- IrRhPt10 (I4/mmm, #139): PBEsol (remark: without LO-TO splitting) highest zone-center phonon frequency 210 cm⁻¹
- BaTiN2 (P4/nmm, #129): r²SCAN (remark: without LO-TO splitting) highest zone-center phonon frequency 798 cm⁻¹